[r2SCAN+rVV10] Co₃Ce₂P₂N₂ (P4/nmm, #129): conventional cell volume (Z = 4) = 478.4 Å³
[r²SCAN] Be₃CdHgSe₅ (C222₁, #20): unit cell volume = 851.2 Å³, number of formula units Z = 4
[GFN1-xTB (tight binding)] GaAl₃In₂As₄P₂ (Cm, #8): volume of the unit cell (24 atoms) = 555.1 Å³
[r²SCAN] Ca2NH (Fd-3m): cell volume = 1018 Å³, number of atoms in the cell = 64, volume per atom = 15.91 Å³
[r²SCAN] IrRh₂Te₆ (C2/m, #12): volume of the unit cell (Z = 2) = 434.3 Å³
[PET-OMAD-S (machine-learned potential)] Zn3STe2 (P63mc): volume of the conventional unit cell (Z = 2) = 300.2 Å³
[r2SCAN0] CsBaCl3 (I4/mcm): unit cell volume (Z = 4) = 800.6 Å³
[GGA-PBEsol] Ga₃Pd₂Gd (P6/mmm, #191): unit-cell volume (6 atoms) = 102.7 Å³
[vdW-DF-C09] BaAu2Ga2 (I4/mmm): unit cell volume (10 atoms) = 228.8 Å³
[GGA-PBEsol] MgAuSb (P63mc): volume of the conventional unit cell = 133.5 Å³, number of formula units Z = 2
[GGA-PBEsol] Sn5SeTe4 (R-3m): unit-cell volume (hexagonal axes) = 901.6 Å³, number of formula units Z = 3
[r2SCAN+rVV10] Ga₂InSe₃ (C2/m, #12): conventional cell volume = 632.4 Å³, number of formula units Z = 4